{"formula": "La15Mg4Al", "sg": "P4/mmm", "xc": "r2SCAN", "electric field gradient Vzz at Al [×10²¹ V/m²]": -0.18, "EFG asymmetry (Al)": 0.00, "magnitude of the Al quadrupole coupling constant [MHz]": 0.651, "highest zero-field quadrupole resonance frequency of the Al nuclei [MHz]": 0.195}
{"formula": "strontium cerium plutonium nitride (Sr3Ce2PuN6)", "sg": "#12", "xc": "r2SCAN", "m*_DOS (electrons) [m0]": 7.9, "conduction band effective density of states Nc at 300 K [cm^-3]": 5.6e+20, "energy distance to the next-lowest conduction band with the same spin orientation [eV]": 0.01, "energy separation to the opposite-spin conduction band minimum [eV]": 0.13, "hole effective mass [m0]": 1.4, "hole DOS effective mass [m0]": 1.1}
{"formula": "Mg12In3Ga intermetallic", "sg": "#123", "case": "substitutional zinc on the magnesium site (site 4 of 5), 1 in 48", "xc": "r2SCAN", "ΔE_sub [eV]": 0.22}
{"formula": "CaAg2SnS4", "sg": "I-42m", "case": "N substituting for S, 1 in 16", "xc": "LDA", "remark": "doubtful: the moment doesn't fit the electron count, so bands are partly filled on this k-mesh", "total spin moment per cell [μ_B]": 0.851, "maximum local spin moment [μ_B]": 0.357}
{"formula": "K2TeSe3", "sg": "#14", "xc": "r2SCAN+rVV10", "G [GPa]": 9, "modulus of elasticity [GPa]": 22}
{"formula": "TaPd6Sn intermetallic", "sg": "#123", "xc": "MACE-MPA-0 (machine-learned potential)", "bulk modulus B0 [GPa]": 167}
{"formula": "1T-PtS2", "sg": "#164", "xc": "rVV10", "lowest zone-center optical phonon frequency (negative if imaginary) [cm^-1]": 275.0}
{"formula": "Tl2Mn(H2P2O7)2·2H2O", "sg": "#2", "xc": "r2SCAN+U", "mean Bader charge on thallium atoms [e]": 0.88, "mean Bader charge on manganese atoms [e]": 1.62, "mean Bader charge on hydrogen atoms [e]": 0.66, "mean Bader charge on phosphorus atoms [e]": 3.87, "mean Bader charge on oxygen atoms [e]": -1.51}
{"formula": "KInC2O6", "sg": "#148", "xc": "r2SCAN shifted to the HSE06 gap", "static refractive index n(0)": 1.62, "ion-clamped dielectric constant": 2.61, "refractive index at 589 nm": 1.63, "birefringence in the long-wavelength limit": 0.169, "birefringence at a wavelength of 589 nm": 0.179, "constringence": 56}
{"formula": "LaB6 on InAlP2(001)", "xc": "r2SCAN", "interface energy per unit area [J/m2]": 0.81}
{"formula": "PdBaP2O7", "sg": "#62", "case": "(001) surface plane", "xc": "r2SCAN", "surface energy per unit area [J/m2]": 0.61}
{"formula": "Au3Ti/Al2O3 interface", "xc": "r2SCAN", "remark": "a learned potential made the glass", "work function Φ of the detached electrode [eV]": 4.22, "work of separation with slabs frozen at the interface geometry [J/m2]": 1.60}
{"formula": "BaSrIr2 intermetallic", "sg": "#38", "xc": "r2SCAN", "plasma frequency ωp [eV]": 2.74, "RMS Fermi velocity [×10⁵ m/s]": 4.49, "electrical resistivity times electron MFP [×10⁻¹⁶ Ω m²]": 30.6, "minimum plasma frequency [eV]": 2.16, "maximum plasma frequency [eV]": 3.56, "best-axis ρλ [×10⁻¹⁶ Ω m²]": 19.5}
{"formula": "PbZr2C MAX phase", "xc": "r2SCAN", "electric field gradient Vzz at C [×10²¹ V/m²]": 0.12, "EFG asymmetry (C)": 0.00}
{"formula": "tungsten selenide (WSe2)", "sg": "#166", "xc": "vdW-DF2", "N(E) within ~0.2 eV of EF [states/eV per atom]": 0.419}
{"formula": "ytterbium technetium hydride (Yb2TcH6)", "sg": "#225", "xc": "r2SCAN", "Yb spin moment magnitude (with SOC) [μ_B]": 0.37}
{"formula": "I41/amd Mo2N(100) on Pnma GeSe(100)", "xc": "r2SCAN+rVV10", "remark": "this method failed a lab check: work of separation", "work of separation [J/m2]": 1.53}
{"formula": "indium vanadium bromide (In2VBr4)", "sg": "#55", "xc": "r2SCAN+U+rVV10", "closest V–Br contact distance [Å]": 2.63, "closest In–Br contact distance [Å]": 3.15}
{"formula": "TiAlSiN", "sg": "#186", "case": "(10-10) surface plane, 4.9 Å film", "xc": "SOGGA", "remark": "doubtful: a label or description may not fit the structure that was computed", "surface EA [eV]": 3.69}
{"formula": "strontium rhodium oxide (SrRh2O6)", "sg": "#162", "case": "substitutional platinum on the rhodium site, 1 in 6", "xc": "PBEsol+DMFT", "maximum PM-phase persistent d-shell moment [μ_B]": 0.338, "largest equal-time local magnetic moment of any d shell [μ_B]": 1.488}
{"formula": "cesium potassium iodide (CsK2I3)", "sg": "#164", "xc": "PET-OMat-S (machine-learned potential)", "isotropic shear modulus μ (Hill approximation) [GPa]": 4.79, "VRH-averaged elastic modulus E [GPa]": 12.30, "elastic stiffness c11 [GPa]": 15.37, "elastic stiffness c12 [GPa]": 5.50, "elastic stiffness c13 [GPa]": 7.46, "elastic stiffness c33 [GPa]": 13.89}
{"formula": "cesium barium neptunium oxide (CsBaNpO4)", "sg": "#107", "xc": "r2SCAN", "average electron effective mass [m0]": 4.30}
{"formula": "WSeTe/MoSe2 van der Waals heterostructure", "xc": "r2SCAN+rVV10 with HSE06 band edges", "remark": "this method failed a lab check: barrier for holes", "hole barrier from the bottom layer into the top layer [eV]": -0.872}
{"formula": "cadmium lanthanum nitride (CdLa2N2)", "sg": "#139", "xc": "r2SCAN+D3(BJ)", "N(E) within ~0.2 eV of EF [states/eV per atom]": 0.288}